Simulation summary

1. hexagonal LiClO4·3H2O (P6_3mc): r2SCAN and r2SCAN+rVV10 electronic permittivity 2.27, ionic permittivity 3.41, refractive index 1.51, birefringence 0.048, reflectance below the gap 0.041, electronic polarisability 9.23 Å³ per formula unit [measured: refractive index 1.4832 (hexagonal, single crystal, at 589 nm, in the basal plane, 298 K)]